Simulation summary

the study of adsorption in HSE06+D4 (starting from r²SCAN's structures) predicts that a (100) slab of KNbO3 [Amm2] has an adsorption energy E_ads of OH calculated using HSE06 with the D4 dispersion correction of 1.334 eV.